At the DFT (r2SCAN) level, SrMgAg2 (Pnma) shows a first-step magnesium uptake by weight of starting material of 22.3 %.